formula  symmetry  case  expt.  theory  result
ordered LiMg₀.₅Cd₀.₅Bi  P4̄m2  -  -  r²SCAN+D3(BJ)  volume per atom 25.9 Å^3/atom
La3Mg4Ir4  Immm  -  -  DFT (r2SCAN)  ε2^inter(0.5 eV) 48; ε2^inter(0.75 eV) 40; ε2^inter(1 eV) 32; ε2^inter(1.25 eV) 26; ε2^inter(1.5 eV) 31; ε2^inter(2 eV) 26
AlGaTe₃  Cc  -  -  r²SCAN+rVV10  electron effective mass along [101] 0.17 m₀; electron effective mass along [101̄] 0.31 m₀; me* along b 0.36 m₀
CoMoNi₂Si₅  Imm2  (100) slab, 3.8 Å film  -  DFT (PBEsol)  density of states N(E) averaged over approximately EF ± 0.2 eV 0.765 states/eV per atom
B₂Ga₂P₃Sb  R3m  -  -  BLYP  calculated bandgap energy 0.42 eV
Bi₁₂F₅O₁₆  P1̄  -  -  DFT (r2SCAN)  B0 50 GPa
CsCl-type cesium bromide  -  -  formation enthalpy = -94.3 kcal/mol (CsCl type, 298 K)  optB86b-vdW  ΔHf -1.89 eV/atom
Ag₄O₅Te  I4  -  -  DFT (PBEsol)  density of states N(E) averaged over approximately EF ± 0.2 eV 0.356 states/eV per atom